Calculated properties

r²SCAN+rVV10 predicts that Bi₄AuPt in P2₁/c has an energy above hull of 8 meV/atom, a cohesive energy of 3.48 eV/atom, a states at Fermi level of 0.50 per eV per atom, an unenhanced Sommerfeld coefficient of 7.02 mJ/(mol K²), a density of 12.75 g/cm³ and a formation energy with spin-orbit coupling of -0.085 eV/atom. r²SCAN+rVV10 predicts that CuLaSb₂ in P4/nmm has a vibrational entropy (50 K) of 26.8 J/(mol K), a vibrational entropy (100 K) of 72.0 J/(mol K), a vibrational entropy (200 K) of 133.2 J/(mol K), a vibrational entropy (298 K) of 171.6 J/(mol K), a vibrational entropy (600 K) of 240.4 J/(mol K) and a vibrational entropy (1000 K) of 291.2 J/(mol K).